Task: estimate the PET-MAD-S 1.6 (machine-learned potential) result for rhombohedral BaPH (space group #160).
Answer: minimum optical phonon frequency ω_min at the Γ point (imaginary modes negative) 140.2 cm^-1

Q: What does r2SCAN+rVV10 give for monoclinic Cs3BiSe4 (space group #14)?
A: The net spin moment is 0.00 μB per atom.

Task: estimate the r2SCAN result for calcite-type SrCO3.
Answer: hull distance 53 meV/atom, energy of cohesion 6.00 eV/atom and mass per unit volume 3.40 g/cm³
Experiment gives SrCO3 (strontianite, Pnma) a density of 3.7 g/cm³.

Q: What does SevenNet-0+D3(BJ) (machine-learned potential) give for LaFCl2 (space group R3m)?
A: The volume is 23.2 A^3/atom.

Q: What does HSE06 give for diffusion of interstitial ruthenium in zincblende BN (q=+2)?
A: The E_m (3D) is 3.87 eV.

Task: estimate the r2SCAN+U result for cubic CaCu3Ni4O12 (space group #204).
Answer: computed E_g (insulating spin channel) 1.16 eV

Task: estimate the r2SCAN result for tetragonal Mn2Ni9In (space group #123).
Answer: shear elastic modulus 87.1 GPa, Young's modulus of elasticity 225 GPa, Poisson ratio 0.29, mass per unit volume 8.94 g/cm³, bulk modulus −V(∂P/∂V) 181 GPa and universal anisotropy 1.1

Q: What does r2SCAN shifted to the HSE06 gap give for LiOsO2F2 (space group P21/c)?
A: The refractive index at 589 nm for light polarized almost perpendicular to the bc plane is 2.81, the refractive index n along [010] at λ = 589 nm is 4.15 and the principal refractive index at 589 nm (axis inclined 5° to c) is 5.68.

Task: estimate the r2SCAN+rVV10 result for cubic Ba6Bi2NF (space group #225).
Answer: volume 32.7 A^3/atom

Task: estimate the HSE06 result for monoclinic C4H2OS4 (space group #14).
Answer: computed energy gap 3.34 eV

Task: estimate the r2SCAN+U result for trigonal TlGaUCl6 (space group #163).
Answer: volume 34.4 A^3/atom

Q: What does r2SCAN+rVV10 give for monoclinic RbMnPuSe3 (space group #11)?
A: The average Bader charge of Rb is 0.82 e, the average Bader charge of Mn is 1.00 e, the average Bader charge of Pu is 1.73 e and the average Bader charge of Se is -1.18 e.